{"compound": "B2 LaZn", "method": "r2SCAN+rVV10", "unit-cell volume [Å³]": 52.02, "number of atoms in the cell": 2, "volume per atom [Å³]": 26.01}